Computed values

compound	space group	functional	remark	adsorption energy of O by RPBE [eV]
monoclinic CuSn2Sb3	Cc	RPBE	+0.27 eV on another face	0.49